Calculations on the Mössbauer hyperfine parameters of 237Np in Rb₄CrNp₃S₈ (R3̄m, no. 166) with r2SCAN+rVV10 yield a Np isomer shift relative to NpAl₂ of 16 mm/s.
With r2SCAN, we obtain for the Mössbauer hyperfine parameters of 237Np in Cs₂NpNb₃O₁₂ (R3̄m, no. 166) a Np isomer shift relative to NpAl₂ of -83 mm/s, an e²qQ for Np of 5.57 mm/s, a neptunium electric field gradient (Vzz) of 2.85 ×10²¹ V/m² and a Np quadrupolar asymmetry parameter ηQ of 0.00.